{"compound": "non-crystalline HfSiNO (atomic ratio Hf:Si:N:O = 18.2:18.2:18.2:45.5)", "system": "Cu(i) center, mean over sites", "method": "HSE06", "remark": "this method missed its lab check in oxides; a learned potential made the glass; only 3 of 6 sites gave a value", "vertical (Franck–Condon) +1 → +2 transition level above the VBM [eV]": -0.03, "vertical defect level below Ec, charge state +1 to +2 [eV]": 4.40}